Computed values

| formula | space group | method | conduction-band effective mass [m₀] |
|---|---|---|---|
| LiSrUBr6 | No. 163 | r2SCAN+U | 9.50 |
| K2CaI2Cl2 | No. 139 | r2SCAN+rVV10 | 0.38 |
| Rb2S5 | No. 19 | r2SCAN+rVV10 | 1.90 |
| Rb3ScSb2 | No. 72 | r2SCAN+rVV10 | 0.84 |